r²SCAN run on MgPt4Zn2Ge (space group P4/mmm) finished: mean Bader basin volume (Mg) = 5.1 Å³, mean Bader basin volume (Pt) = 19.7 Å³, mean Bader basin volume (Zn) = 10.8 Å³, mean Bader basin volume (Ge) = 12.0 Å³